DFT results

1. Fe1 O1 [Immm]: r2SCAN+U mass per unit volume 5.84 g/cc [observed: Fe1 O1 (wüstite, Fm-3m): density 5.7 g/cm³]